Computed values

Q: What does r2SCAN+rVV10+SOC give for La₂SeSAt₂ in No. 8 (remark: doubtful: it includes the strain energy of another functional's geometry)?
A: The ΔH_mix relative to LaSAt (R3̄m) and LaSeAt (R3̄m) is 11.58 meV atom⁻¹.